Crystal  Symmetry  System  Method  Surface ionization energy [eV]
Ag2CdGeTeSe3 (110)  Cm  terminated by half a layer of Cd, with Se beneath, from the bulk band edges  HSE06  5.75